Simulation summary

Calculations on MgZrRh in P4/nmm with r2SCAN yield a resistivity ρ at 300 K of 25 uOhm cm.
With r2SCAN, we obtain for YMoN3 in Cmcm a calculated VBM–CBM gap of 0.9 eV.
Calculations on Cu2AgAu2Ga2 in C2/m with r2SCAN yield a 3d-projected electron count per Cu site in the occupied bands of 9.7, a barycentre of the filled part of the Cu 3d band referenced to the Fermi energy of -3.31 eV, a 4d-projected electron count per Ag site in the occupied bands of 9.8, a barycentre of the filled part of the Ag 4d band referenced to the Fermi energy of -5.12 eV, a 5d-projected electron count per Au site in the occupied bands of 9.7 and a barycentre of the filled part of the Au 5d band referenced to the Fermi energy of -5.05 eV.
Calculations on CaMnAs in P4/nmm (in the unit cell of BaMnAs) with r2SCAN+D3(BJ) (remark: doubtful: it relaxed to a cell whose proportions differ from the given one's by over 8%) yield a lowest optical phonon frequency at Γ (imaginary shown as negative) of 81.11 cm-1.
With r2SCAN, we obtain for ScZrAs2 in I41/amd a real part of the dielectric function at 633 nm of 6.9 and an absorptive part ε_2 of the complex permittivity for 633 nm light of 9.0.
With HSE06, we obtain for Na2Mo2O7 in C2/m a net spin moment of 0.0 Bohr magnetons per atom.
Calculations on Hf3GaN2 in Immm with PET-OMAD-S (machine-learned potential) yield a lowest optical phonon frequency at Γ (imaginary shown as negative) of 30.06 cm-1.
With r2SCAN, we obtain for FeNi2ZnN in P4/mmm an average Bader volume per Fe atom of 10.5 Å^3, an average Bader volume per Ni atom of 10.9 Å^3, an average Bader volume per Zn atom of 12.7 Å^3 and an average Bader volume per N atom of 7.9 Å^3.
With r2SCAN shifted to the HSE06 gap, we obtain for Y3ScO6 in R-3 a n_o(589 nm) of 1.94 and a real part of the refractive index for E ∥ c at 589 nm of 1.93.
With r2SCAN, against HSE06's band edges, we obtain for Cr on Sn's site in Zn2SnSiN4 in Pmn21 a donor ionization energy of 1.36 eV and a deepest defect level measured from the nearest band edge of 1.20 eV.
With r2SCAN+rVV10, we obtain for BaSrCdSbP in Cmc21 a barium electric field gradient (V_zz) of 7.62 ×10²¹ V/m², a Ba-site field-gradient asymmetry parameter of 0.64, a magnitude of e²qQ/h at the Ba site of 43.5 MHz, a highest-frequency Ba NQR line of 23.2 MHz, a strontium electric field gradient (V_zz) of -2.09 ×10²¹ V/m² and a Sr-site field-gradient asymmetry parameter of 0.42.
Calculations on Sc6C2S in P-31m with r2SCAN yield an average Bader volume per Sc atom of 17.9 Å^3, an average Bader volume per C atom of 19.0 Å^3 and an average Bader volume per S atom of 25.5 Å^3.
Calculations on PHF4 in Cmcm with r2SCAN+rVV10 yield a net spin moment of 0.0 Bohr magnetons per atom.
Calculations on TaV3O8 in C2 with r2SCAN+U yield a ρ of 6.10 g/cm^3 and a ΔE vs. competing phases of 15 meV atom⁻¹.
Calculations on YNiIn in P-62m with r2SCAN yield a lightness (L*) of 78, a CIELAB red-green coordinate a* of -4, a CIELAB b* of 3 and a chroma in the CIE L*a*b* colour space of 5.
With r2SCAN, we obtain for AuSn in Cmcm an ω_p of 8.81 eV, an RMS Fermi velocity of 12.4 ×10⁵ m/s, a ρλ of 8.12 ×10⁻¹⁶ Ω m², a smallest principal plasma frequency of 7.88 eV, a largest intraband plasma frequency of 9.30 eV and a best-axis ρλ of 7.45 ×10⁻¹⁶ Ω m².
Calculations on a Ta2Si contact on Si(001), with Au segregated at the interface with r2SCAN yield an interface energy E_int of 1.33 J m⁻².
With r2SCAN+rVV10, we obtain for C18H17Cl2NO5 in P1 an electron effective mass m_e* (14° off the b-axis) of 1.2 m_e and a conduction-band effective mass 18° off the bc-plane normal of 7.8 m_e.
With r2SCAN, we obtain for Li2CaHgCl6 in R3 a m_h* (ab plane) of 4.9 m_e and a c-axis hole effective mass of 4.4 m_e.
Calculations on Sr4AlGa3O10 in Fmm2 with PBEsol yield a static ε_r of 18.
Calculations on the Cl(O) defect in Pd(IO3)2 in Pbca (Wyck. 8c, x/a = 0.12, y/b = 0.68, z/c = 0.61) with r2SCAN+rVV10 with HSE06 band edges yield an E(+1/0) - E_VBM of 1.58 eV, an E_CBM - E(+1/0) of 1.27 eV, an E(0/-1) - E_VBM of 1.79 eV and an E_CBM - E(0/-1) of 1.06 eV.
Calculations on Y2OS2 in P21/c with r2SCAN yield a Fröhlich polaron constant α of conduction electrons of 3.23, a conduction-band polaron binding energy of 157 meV, a Fröhlich polaron coupling constant for holes of 2.08, a hole polaron stabilization energy of 100 meV and a mean LO phonon frequency ω_LO of 47 meV.
Calculations on Hf2V2Si3(100) surface in P21/c with r2SCAN yield a surface energy of 2.3 J m⁻².
With r2SCAN, we obtain for Mn2As in P4/nmm an orbital-resolved DOS at E_F for Mn 3d (eV⁻¹ per Mn atom) of 0.47, an orbital-resolved DOS at E_F for As 4s (eV⁻¹ per As atom) of 0.006 and an orbital-resolved DOS at E_F for As 4p (eV⁻¹ per As atom) of 0.17.
With PBEsol, we obtain for Ir2Zn3 in R-3m a lowest optical phonon frequency at Γ (imaginary shown as negative) of 66.48 cm-1.
Calculations on BiCoF5 in C2/c with r2SCAN+U yield a Néel temperature of 8.3 K, a magnetic ordering temperature in the mean-field approximation of 34 K and an asymptotic Curie temperature of -39 K.
With r2SCAN+D4, we obtain for AuSbSe in Pca21 a calculated VBM–CBM gap of 0.5 eV.
With r2SCAN, we obtain for ScZr3C2Te2 in P3m1 a 3d-projected electron count per Sc site in the occupied bands of 1.8, a 4d-projected electron count per Zr site in the occupied bands of 3.0, a 2p-projected electron count per C site in the occupied bands of 3.4, a barycentre of the filled part of the C 2p band referenced to the Fermi energy of -2.91 eV, a 5s-projected electron count per Te site in the occupied bands of 1.7 and a barycentre of the filled part of the Te 5s band referenced to the Fermi energy of -12.15 eV.
With r2SCAN+rVV10, we obtain for InGeS3 in C2/m an elastic constant C46 of 3.9 GPa.
With r2SCAN, we obtain for RbKRuO4 in P21/m an average Bader volume per Rb atom of 27.1 Å^3, an average Bader volume per K atom of 20.0 Å^3, an average Bader volume per Ru atom of 12.6 Å^3 and an average Bader volume per O atom of 19.3 Å^3.
Calculations on BaCoZn2Ga in P4/mmm with r2SCAN yield a barium electric field gradient (V_zz) of 0.31 ×10²¹ V/m², a Ba-site field-gradient asymmetry parameter of 0.00, a magnitude of e²qQ/h at the Ba site of 1.74 MHz, a highest-frequency Ba NQR line of 0.870 MHz, a cobalt electric field gradient (V_zz) of 2.74 ×10²¹ V/m² and a Co-site field-gradient asymmetry parameter of 0.00.
Calculations on the Cl(O) defect in wolframite-type GaTaO4 (at (0.23, 0.11, 0.92), Wyckoff 4g, synthesis conditions most conducive to this defect) with r2SCAN with HSE06 band edges yield a defect formation energy at the valence band maximum (q = 0) of 3.14 eV and a defect formation energy at the valence band maximum (q = -1) of 7.85 eV.